Calculated properties

Task: estimate the r2SCAN meta-GGA result for Pd9SnBi2 intermetallic (space group P4/mmm, #123).
Answer: ε1 at 633 nm -8.7 and dielectric loss factor ε″ at 633 nm wavelength 35

Q: What does r2SCAN meta-GGA give for Ba3AgTl2 (space group Cmmm)?
A: The ε1 at 633 nm is -7.2 and the dielectric loss factor ε″ at 633 nm wavelength is 12.

Q: What does r2SCAN meta-GGA give for Pd2Hg5 intermetallic (space group P4/mbm, #127)?
A: The ε1 at 633 nm is -7.5 and the dielectric loss factor ε″ at 633 nm wavelength is 13.

Q: What does r2SCAN meta-GGA give for Sr2Pt2In3 intermetallic (space group C2/m, #12)?
A: The ε1 at 633 nm is -4.7 and the dielectric loss factor ε″ at 633 nm wavelength is 17.